With HSE06 hybrid DFT, we obtain for Rb5AuO2Te (space group P4/mmm) a unit cell volume of 308.4 Å³ and a number of formula units Z of 1.
With GFN1-xTB (tight binding), we obtain for SnGe (space group Imm2) a cell volume of 340.1 Å³ and a number of atoms in the cell of 12.
Calculations on δ-tungsten mononitride with revPBE yield a unit cell volume of 20.85 Å³ and a number of atoms in the cell of 2.
With AM05, we obtain for MgTl2SiTe4 (space group I-42m) a unit cell volume (16 atoms) of 495.4 Å³ and a volume per atom of 30.96 Å³.